Simulation summary

At the r2SCAN level, H₈Na₆Rh (Fm3̄m, cubic) shows a volume of the unit cell of 787.8 Å³, a number of formula units Z of 4 and a volume per atom of 13.13 Å³.

At the PBEsol level, CdO₃Zn₂ (P3m1, trigonal) shows a cell volume (Z = 1) of 78.94 Å³.

At the PBEsol level, V₃Zn (Cmmm, orthorhombic) shows a conventional cell volume (8 atoms) of 104.3 Å³.

According to r2SCAN, Ru₂Sc₃Zr (P4/mmm, tetragonal) has a volume of the unit cell of 113.4 Å³, a number of formula units Z of 1 and a volume per atom of 18.90 Å³.

According to PBE+D3(BJ), Al₂AsGa₂Sb₃ (Fmm2, orthorhombic) has a volume of the unit cell of 883.8 Å³ and a number of formula units Z of 4.

According to r2SCAN, Y2ZrN3 (P-3m1) has a unit cell volume (6 atoms) of 81.71 Å³.

At the SevenNet-l3i5 (machine-learned potential) level, Al6GaP3As4 (R3m) shows a cell volume (hexagonal axes) of 934.9 Å³ and a number of formula units Z of 3.

According to PBEsol, H₄InRb (I4₁/a, tetragonal) has a cell volume of 424.8 Å³ and a number of formula units Z of 4.

At the AM05 level, Ag₆BiSbSe₆ (R3, rhombohedral) shows a cell volume (hexagonal axes) of 983.5 Å³ and a number of formula units Z of 3.

According to r2SCAN+rVV10, Al₄As₂Se₃ (I4₁/amd, tetragonal) has a unit-cell volume (Z = 16) of 3469 Å³.

At the r2SCAN level, Ge₄Si₃Sn (P4̄3m, cubic) shows a conventional cell volume (8 atoms) of 183.9 Å³ and a volume per atom of 22.99 Å³.

According to LDA, In₂Rh (I4/mcm, tetragonal) has a unit-cell volume of 228.1 Å³, a number of atoms in the cell of 12 and a volume per atom of 19.01 Å³.

According to PET-MAD-S 1.6 (machine-learned potential), AlGa₂N₃ (P3m1, trigonal) has a unit-cell volume (Z = 1) of 66.39 Å³.

At the r2SCAN level, B₁₆BaCa₃O₂₈ (Pm, monoclinic) shows a cell volume of 398.4 Å³ and a number of formula units Z of 1.

According to PBEsol, AlFe₂Ti (P4/mmm, tetragonal) has a cell volume V (4 atoms) of 47.57 Å³.

At the LDA level, BaMg₃O₄ (Pm3̄m, cubic) shows a unit cell volume of 106.2 Å³, a number of formula units Z of 1 and a volume per atom of 13.28 Å³.

According to PBE+D3(BJ), Al₂Ga₂InSb₅ (Imm2, orthorhombic) has a conventional cell volume (20 atoms) of 607.1 Å³ and a volume per atom of 30.35 Å³.

According to r2SCAN, Cu₆Se₈SnW (F4̄3m, cubic) has a conventional cell volume of 1442 Å³, a number of atoms in the cell of 64 and a volume per atom of 22.53 Å³.

At the r2SCAN+U level, CuF₇V (C2/m, monoclinic) shows a unit cell volume of 210.2 Å³ and a number of formula units Z of 2.

According to MACE-MPA-0 (machine-learned potential), AuCd₂Zn₃ (R3̄m, rhombohedral) has a conventional cell volume (hexagonal axes) of 315.2 Å³ and a number of atoms in the cell of 18.

According to PBE+D3(BJ), AlAsIn₂Sb₂ (P3m1, trigonal) has a unit cell volume (6 atoms) of 182.9 Å³ and a volume per atom of 30.49 Å³.

According to PBE, AlCr₂CsSe₄ (F222, orthorhombic) has a unit cell volume (32 atoms) of 1030 Å³ and a volume per atom of 32.20 Å³.

According to r2SCAN0, Al₈O₄₈OsW₁₁ (P1, triclinic) has a conventional cell volume (68 atoms) of 1020 Å³.

At the r2SCAN+rVV10 level, HfMnSc₂Se₆ (P6₃/mcm, hexagonal) shows a unit cell volume of 474.4 Å³ and a number of formula units Z of 2.